Calculated properties

Within HSE06, Ca<sub>6</sub>SnO<sub>8</sub> [Fm-3m] is found to have an E<sub>form</sub> of -2.81 eV/atom.
Within r2SCAN, Ta4CuB [P4/mcc] is found to have a density of states at the Fermi level with spin-orbit coupling of 0.55 per eV per atom and a SOC-corrected cohesive energy of 6.99 eV/atom.
Within r2SCAN+rVV10, Ti(SO4)2·2H2O [P21/c] is found to have a hole effective mass at 17° from the c* axis of 3.1 m₀, a hole effective mass along [010] of 5.3 m₀ and a m<sub>h</sub> at 17° to [100] of 17 m₀.
Within r2SCAN+rVV10, amorphous Ti50Ta30Zr20 oxide (remark: a learned potential made the glass) is found to have a site-averaged O Born charge of -2.56 e, a site-averaged Ta Born charge of 6.17 e, a site-averaged Ti Born charge of 5.07 e and a site-averaged Zr Born charge of 5.56 e.
Within r2SCAN, Pd<sub>5</sub>In<sub>3</sub> deposited on β-Ga<sub>2</sub>O<sub>3</sub> (100) is found to have a specific interfacial energy of 1.54 J m⁻².
Within LDA, NbRuBi [F-43m] is found to have a computed band gap of 0.38 eV.
Ti<sub>3</sub>AuC [Cmcm] was studied in r2SCAN, where its interband imaginary permittivity ε″ at 0.5 eV equals 54, its interband imaginary permittivity ε″ at 0.75 eV equals 43, its interband imaginary permittivity ε″ at 1 eV equals 37, its interband imaginary permittivity ε″ at 1.25 eV equals 30, its interband imaginary permittivity ε″ at 1.5 eV equals 27 and its interband imaginary permittivity ε″ at 2 eV equals 18.
HfNbCu<sub>2</sub>Si<sub>4</sub> [P4mm] was studied in r2SCAN, where its unscreened plasma energy of the conduction electrons equals 3.11 eV, its smallest eigenvalue of the unscreened plasma frequency tensor equals 1.68 eV, its energy of the lowest-lying plasmon equals 19.52 eV, its fraction of incident sunlight absorbed by an opaque specimen equals 45 %, its fraction of daylight transmitted by a 10-nm-thick film equals 19 % and its spectral width of the hyperbolic regime equals 0.04 eV.
AgY2 [P4/mmm] was studied in PBEsol, where its basal-plane resistivity scaling figure of merit (ρ<sub>0λ</sub>) equals 11.49 10⁻¹⁶ Ω m², its ρ<sub>0λ</sub> along c equals 40.38 10⁻¹⁶ Ω m², its Poisson's ratio from the Hill-averaged bulk and shear moduli equals 0.282, its v<sub>L</sub> (polycrystal) equals 3.974 km s⁻¹, its polycrystalline transverse sound velocity equals 2.189 km s⁻¹ and its θ<sub>D</sub> from elastic constants equals 245.9 K.
Within PBEsol, HfZr2TaN4 [P3m1] is found to have a lowest optical phonon frequency at Γ (imaginary shown as negative) of 92.97 cm-1, a phonon-limited basal-plane resistivity at 300 K of 58.24 μΩ·cm, a c-axis resistivity due to electron-phonon scattering at 300 K of 10.85 μΩ·cm, a λ of 0.437 and an electronic MFP λ<sub>e</sub> (T = 300 K) of 6.245 nm.
Within HSE06 with spin–orbit coupling, Si<sub>2</sub>BAs [I-42d] is found to have an intrinsic electrical conductivity divided by the relaxation time at 300 K of 2e-05 ×10¹⁸ per Ω m s, an intrinsic electrical conductivity divided by the relaxation time at 600 K of 0.021 ×10¹⁸ per Ω m s and an intrinsic electrical conductivity divided by the relaxation time at 900 K of 0.29 ×10¹⁸ per Ω m s.
Within r2SCAN, MgZn2-type LuRe<sub>2</sub> is found to have a volume per atom of 17.9 Å^3/atom.
PdCoNiSi<sub>6</sub> [Imm2] was studied in MACE-MPA-0 (machine-learned potential), where its lowest optical phonon frequency at Γ (imaginary shown as negative) equals 78.84 cm-1.
SrLaIrO<sub>6</sub> [P-31c] was studied in r2SCAN (remark: has imaginary modes; may be too low, without LO-TO splitting), where its max. phonon frequency equals 729 cm-1.
Within r2SCAN, YMgSi2 [Pnma] is found to have a CIE 1976 lightness of 75, a colour parameter a* of 1, a yellowness (b*) of 0.00 and a CIELAB chroma C* of 1.
L21 Co<sub>2</sub>CrSi was studied in r2SCAN, where its computed band gap equals 0.00 eV.
amorphous Zr63Y37 oxide was studied in r2SCAN+rVV10 (remark: a learned potential made the glass), where its density (d) equals 5.330 g/cm^3, its elastic modulus (E) equals 131.389 GPa, its mean cationic coordination number ⟨CN⟩ equals 6.428, its average nearest-neighbor bond length equals 2.195 Å and its formation energy E<sub>f</sub> equals -3.735 eV/atom.
Within r2SCAN, In8Cr(PF6)7F6 [P1] is found to have an E<sub>form</sub> of -2.61 eV/atom.
CuZr<sub>5</sub>S<sub>10</sub> [P1] was studied in r2SCAN, where its elastic constant C<sub>44</sub> equals 33.8 GPa, its elastic constant C<sub>55</sub> equals 42.4 GPa, its elastic constant C<sub>66</sub> equals 22.5 GPa, its elastic constant C<sub>14</sub> equals 8.8 GPa, its elastic constant C<sub>15</sub> equals -2.0 GPa and its elastic constant C<sub>16</sub> equals 3.3 GPa.
ErMgPd [P-62m] was studied in r2SCAN, where its CIE 1976 lightness equals 83, its colour parameter a* equals -4, its yellowness (b*) equals 10 and its CIELAB chroma C* equals 11.
Within r2SCAN, BaGa<sub>2</sub>Sn<sub>3</sub> [P6/mmm] is found to have a volume-specific absorption cross-section σ<sub>abs</sub>/V of a small sphere in H₂O (400–700 nm) of 12 μm²/μm³ and a volume-specific absorption cross-section σ<sub>abs</sub>/V of a small sphere in H₂O (700–1350 nm) of 2.4 μm²/μm³.
Within r2SCAN, BeGaPSe [R3m] is found to have a volume per atom of 19.0 Å^3/atom.
Within Boltzmann equation in PET-MAD, on a structure that the potential relaxed and DFT didn't, BaLa<sub>2</sub>Ga<sub>4</sub>Ge<sub>4</sub>As<sub>4</sub>O<sub>2</sub> [R-3m] (temperature: 300) is found to have a ratio of coherences' conductivity κ<sub>C</sub> to total lattice thermal conductivity at 300 K (Boltzmann equation, machine-learned force field) of 2.40 %, a proportion of heat-carrying phonon scattering due to 4-phonon interactions at 300 K (Peierls-Boltzmann equation, machine-learning force field) of 5.3 %, a MLIP-BTE mean free path Λ<sub>50</sub> at 50% thermal conductivity accumulation at 300 K of 34.7 nm, an aa component of the lattice thermal conductivity tensor at 300 K (phonon Boltzmann equation, ML interatomic potential) of 8.84 W m-1 K-1, a lattice thermal conductivity along the b axis at 300 K from the Boltzmann transport equation with a machine-learning potential of 8.84 W m-1 K-1 and a c-axis phonon thermal conductivity κ<sub>ph</sub> at T = 300 K (Boltzmann transport equation, MLFF) of 4.59 W m-1 K-1.
SrMgAsH [P4/nmm] was studied in r2SCAN, where its main component V<sub>zz</sub> of the EFG tensor at H equals -0.06 ×10²¹ V/m², its H quadrupolar asymmetry parameter η<sub>Q</sub> equals 0.00, its magnitude of the H quadrupole coupling constant equals 0.0041 MHz and its highest-frequency H NQR line equals 0.0031 MHz.